Task: estimate the r2SCAN result for La4CoInTe [Cmcm].
Answer: states at the Fermi level per eV per atom of its element (La 5d) 0.74, states at the Fermi level per eV per atom of its element (La 4f) 0.10, states at the Fermi level per eV per atom of its element (Co 3d) 0.29, states at the Fermi level per eV per atom of its element (In 5s) 0.018, states at the Fermi level per eV per atom of its element (In 5p) 0.65 and states at the Fermi level per eV per atom of its element (Te 5s) 0.006

Q: What does r2SCAN give for Sc3MnRu4 [P4/mmm]?
A: The field gradient Vzz (Mn) is -0.76 ×10²¹ V/m², the field gradient's asymmetry (Mn) is 0.47, the quadrupole coupling size (Mn) is 6.09 MHz and the highest NQR line (Mn) is 1.76 MHz.

Q: What does HSE06 + spin-orbit coupling give for electrons in Ca2WO5 [P21/c]?
A: The Seebeck coefficient at 900 K (doping 1e+18 per cm³) is -799 μV/K, the Seebeck coefficient at 900 K (doping 1e+19 per cm³) is -601 μV/K, the Seebeck coefficient at 900 K (doping 1e+20 per cm³) is -402 μV/K and the Seebeck coefficient at 900 K (doping 1e+21 per cm³) is -202 μV/K.

Task: estimate the SevenNet-0 (machine-learned potential) result for ScPtNiCu [Pmmm].
Answer: lowest optical phonon at the zone centre (negative if imaginary) 89.64 cm⁻¹

Task: estimate the r2SCAN+rVV10 with HSE06 band edges result for Li substituting for Cd in HgCd3Te4 [P-4m2] (site 1d at 0 0 0.5, in the growth that favours it most).
Answer: formation energy with Fermi level at valence band top (charge +1) 1.32 eV, formation energy with Fermi level at valence band top (charge 0) 0.75 eV and formation energy with Fermi level at valence band top (charge -1) 0.78 eV

Q: What does PBEsol give for Na2CaGeCl6 [R3] (-2.25% biaxial strain in the (0001) plane) (remark: without LO-TO splitting)?
A: The highest zone-center phonon is 244 cm-1.

Q: What does r2SCAN give for NiPtSn2 [P-3m1] (on the lattice of NiPtBi2) (remark: without LO-TO splitting)?
A: The highest zone-center phonon is 187 cm-1.

Task: estimate the r2SCAN+rVV10 result for C16H17BrO4 [P21].
Answer: formation energy -0.2 eV/atom

Q: What does r2SCAN give for Nb5Ge [Cmmm]?
A: The phonon energy below which half of the resistivity at 77 K lies is 16 meV.

Q: What does MGGAC give for PtPd3Ge2Si2 [P4mm]?
A: The density of states within about 0.2 eV of the Fermi level is 0.260 states/eV per atom.

Task: estimate the r2SCAN result for Gd3NbO7 [Pnma] (at 300 K).
Answer: frequency below which heat is carried in 100 nm grains (50%) 68 cm-1 and frequency below which heat is carried in 100 nm grains (90%) 320 cm-1

Task: estimate the r2SCAN shifted to the HSE06 gap result for DyTm5N6 [C2/m].
Answer: refractive index at 589 nm (nearly perpendicular to the ab plane) 3.04, refractive index at 589 nm (at 9° from a) 3.04 and refractive index at 589 nm (along b) 3.05

Task: estimate the PBEsol result for MgZn3S2Te2 [Pm] (remark: doubtful).
Answer: mean electronic relative permittivity 7.215 and long-wavelength refractive index (mean over directions) 2.686

Q: What does HSE06 give for Sr3FeTa2O9 [C2/m]?
A: The theoretical least direct gap is 2.24 eV and the theoretical band gap with spin-orbit coupling is 1.88 eV.

Task: estimate the HSE06 result for GaSnSe3 [Cmc21].
Answer: theoretical band gap with spin-orbit coupling 0.00 eV

Q: What does r2SCAN give for Ba3AgF7 [Cmcm]?
A: The volume is 18 Å³/atom.